Task: estimate the r2SCAN meta-GGA result for Ca5Al2P6 (Pbam, #55) (at T = 300 K).
Answer: κ_L ∥ a (within one 100 nm grain) 2.8 W m-1 K-1, κ_L along b in a single 100 nm grain 2.3 W m-1 K-1 and phonon thermal conductivity in the c direction inside one 100 nm grain 4.5 W m-1 K-1

Task: estimate the EV93 result for Ag2Co6CuIrAl6 (I4mm).
Answer: net magnetization 0.54 μB per atom

Task: estimate the r2SCAN+rVV10 result for a-La0.5Bi0.39Hf0.11O1.55 (remark: a learned potential made the glass; this method failed its lab check; its conductivities tend to be low).
Answer: AF thermal conductivity at 600 K 0.680 W m-1 K-1

Task: estimate the r2SCAN+rVV10 result for Rb2Y2SnS6 (C2/m, #12).
Answer: formation energy relative to the convex hull 25 meV per atom, cohesive energy of the solid 4.64 eV per atom, mass density 3.53 g/cm³ and formation enthalpy with spin-orbit coupling -1.703 eV per atom

Task: estimate the r2SCAN+rVV10 with HSE06 band edges result for the tetragonal BaTiO3(100)/tetragonal PbTiO3(100) interface.
Answer: valence band offset of BaTiO3 with respect to PbTiO3 -0.941 eV and conduction band offset of BaTiO3 with respect to PbTiO3 -0.514 eV

Task: estimate the HSE06 hybrid DFT result for Ni replacing Sn (Ni_Sn) in kesterite AgCuZnSnSe4.
Answer: trap level E_t − E_v (2-/-) 0.62 eV and trap depth E_c − E_t (2-/-) 0.17 eV

Task: estimate the r2SCAN with spin–orbit coupling result for free carriers (electrons) in BiInS3 (Pnma, #62).
Answer: thermoelectric power (TEP) at 600 K with doping of 1e+18 per cubic centimetre -524 uV/K, thermoelectric power (TEP) at 600 K with doping of 1e+19 per cubic centimetre -327 uV/K, thermoelectric power (TEP) at 600 K with doping of 1e+20 per cubic centimetre -149 uV/K and thermoelectric power (TEP) at 600 K with doping of 1e+21 per cubic centimetre -42 uV/K

Q: What does r2SCAN+rVV10 give for C2H8CaO6P2 (C2/c, #15) (remark: without LO-TO splitting)?
A: The top zone-centre optical mode is 3144 1/cm.

Task: estimate the r2SCAN with HSE06 band edges result for a B interstitial (B_i) in alpha-trisilicon tetranitride (remark: further charges may be stable).
Answer: number of unpaired spins in charge state +3 0.00, number of unpaired spins in charge state +2 1, number of unpaired spins in charge state +1 0.00, number of unpaired spins in charge state 0 1, number of unpaired spins in charge state -1 0.00 and number of unpaired spins in charge state -2 1

Task: estimate the HSE06 hybrid DFT result for a S–Cu defect pair (S_As–Cu_Ga) in zinc-blende gallium(III) arsenide (F-43m, #216).
Answer: trap level E_t − E_v (-/0) 0.23 eV and trap depth E_c − E_t (-/0) 1.12 eV

Q: What does r2SCAN+rVV10 give for TiSTe (P-3m1, #164) (biaxially strained by -4.5% in the (0001) plane, cell otherwise fixed)?
A: The wavenumber of the lowest-lying optical phonon at the Brillouin zone centre (negative if imaginary) is 39.52 1/cm.

Q: What does r2SCAN meta-GGA give for the (0 1 0) surface of AIS (Pna2_1, #33) (AgInS2-terminated, with AgInS2 beneath)?
A: The Ag surface-atom displacement along the outward normal, referenced to the slab center is -0.55 angstrom and the In surface-atom displacement along the outward normal, referenced to the slab center is -0.61 angstrom.